compound	symmetry	system	functional	result
Y2In2S	R-3m	-	r2SCAN meta-GGA	lowest optical phonon at the zone centre (negative if imaginary) 48.56 cm⁻¹
C6H16Cu2N2O12	P-1	external pressure of 1.5 GPa	rVV10	lowest optical phonon at the zone centre (negative if imaginary) 68.55 cm⁻¹
Cs2RbRhCl6	Fm-3m	applied [110]–[001] shear of +3%	DFT (PBEsol)	lowest optical phonon at the zone centre (negative if imaginary) -26.10 cm⁻¹; mean electronic relative permittivity 3.172; long-wavelength refractive index (mean over directions) 1.781
HfZr3S3Se5	P3m1	-	MACE-MPA-0+D3(BJ) (machine-learned potential)	lowest optical phonon at the zone centre (negative if imaginary) 14.42 cm⁻¹